| compound | symmetry | case | method | result |
|---|---|---|---|---|
| MoO<sub>3</sub> | R3c | holes | r2SCAN+SOC | highest power factor over relaxation time (300 K) 40 ×10¹⁰ W/(m K² s); highest power factor over relaxation time (600 K) 67 ×10¹⁰ W/(m K² s); highest power factor over relaxation time (900 K) 77 ×10¹⁰ W/(m K² s) |
| C<sub>20</sub>H<sub>6</sub>F<sub>10</sub>N<sub>2</sub> | P-1 | - | r2SCAN+rVV10 | calculated least direct gap 2.03 eV |